Simulation summary

DFT-HSE06 run on alpha-quartz SiO2 (space group P3221), C on O's site next to interstitial Cu (remark: C_O–Cu_i(+3) may not be converged; the host may rearrange around C_O–Cu_i(+3)) finished: E_bind for (C_O–Cu_i)^••• from C_O^•• + Cu_i^• (isolated defects minus complex) = -1.52 eV
DFT-r2SCAN run on zinc-blende carborundum, N dopant on a C site neighboring a C-site vacancy finished: E_bind for (N_C–V_C)^••• from N_C^• + V_C^•• (isolated defects minus complex) = -0.88 eV, E_bind for (N_C–V_C)^•• from N_C^• + V_C^• (isolated defects minus complex) = -0.35 eV, E_bind for (N_C–V_C)^• from N_C^• + V_C^× (isolated defects minus complex) = 0.14 eV